DFT results

| formula | symmetry | functional | remark | result |
|---|---|---|---|---|
| Ag2SiSeTe2 | Cmc21 | DFT-LDA | doubtful: it includes the strain energy of another functional's geometry | formation energy 0.0 eV/atom |
| Ca3Sn | P63/m | r2SCAN meta-GGA | - | bulk resistivity times mean free path along the axis where the product is largest 49.5 ×10⁻¹⁶ Ω m² |